Computed values

* Rb$_{6}$SeI$_{2}$Br$_{2}$ in No. 12: r2SCAN+rVV10 closest Rb–Se contact distance 3.25 Å, closest Rb–Br contact distance 3.39 Å, closest Rb–I contact distance 3.68 Å
* NaMnAsO$_{4}$ in No. 62: r2SCAN+U closest As–O contact distance 1.68 Å, closest Mn–O contact distance 2.12 Å, closest Na–O contact distance 2.33 Å
* Ca$_{8}$Ir$_{2}$Pd in No. 8: r2SCAN meta-GGA closest Ca–Ir contact distance 2.84 Å, closest Ca–Pd contact distance 3.06 Å
* VNiRh6 in I4/mmm: r2SCAN meta-GGA closest Ni–Rh contact distance 2.58 Å, closest V–Rh contact distance 2.58 Å, d$_{NN}$(Rh–Rh) 2.67 Å
* Sc$_{5}$Pd$_{4}$Sn in No. 123: r2SCAN meta-GGA closest Sc–Pd contact distance 2.83 Å, closest Sc–Sn contact distance 3.14 Å
* Na$_{2}$Ca$_{3}$PuO$_{6}$ in No. 12: r2SCAN+U closest Pu–O contact distance 2.25 Å, closest Ca–O contact distance 2.32 Å, closest Na–O contact distance 2.46 Å
* CuInO$_{2}$ in No. 122: r2SCAN meta-GGA closest Cu–O contact distance 2.08 Å, closest In–O contact distance 2.08 Å
* Sr$_{3}$Zn$_{2}$Sn$_{4}$ in No. 12: r2SCAN meta-GGA closest Zn–Sn contact distance 2.73 Å, closest Sr–Zn contact distance 3.28 Å, closest Sr–Sn contact distance 3.39 Å
* Na17Al5O16 in Cm: r2SCAN meta-GGA closest Al–O contact distance 1.74 Å, closest Na–O contact distance 2.21 Å
* CsMn$_{2}$PuCl$_{8}$ in No. 148: r2SCAN+U+rVV10 closest Mn–Cl contact distance 2.29 Å, closest Pu–Cl contact distance 2.73 Å, closest Cs–Cl contact distance 3.72 Å
* K3NaO(NO2)2 in Immm: r2SCAN meta-GGA closest N–O contact distance 1.26 Å, closest Na–O contact distance 2.23 Å, closest K–O contact distance 2.63 Å
* K$_{2}$H$_{7}$P$_{3}$O$_{9}$ in No. 2: r2SCAN meta-GGA closest H–O contact distance 1.00 Å, closest H–P contact distance 1.40 Å, closest P–O contact distance 1.49 Å, closest K–O contact distance 2.71 Å
* RbPaTe$_{2}$Cl in No. 11: r2SCAN+rVV10 closest Pa–Cl contact distance 2.63 Å, closest Pa–Te contact distance 3.03 Å, closest Rb–Cl contact distance 3.22 Å
* NiPt$_{2}$Cu in No. 166: r2SCAN meta-GGA closest Ni–Pt contact distance 2.61 Å, closest Pt–Cu contact distance 2.65 Å
* Ca$_{2}$YPd$_{2}$ in No. 127: r2SCAN meta-GGA d$_{NN}$(Pd–Pd) 2.79 Å, closest Y–Pd contact distance 2.93 Å, closest Ca–Pd contact distance 3.10 Å
* KTl$_{2}$InF$_{6}$ in No. 87: r2SCAN meta-GGA closest In–F contact distance 2.08 Å, closest K–F contact distance 2.55 Å, closest Tl–F contact distance 2.82 Å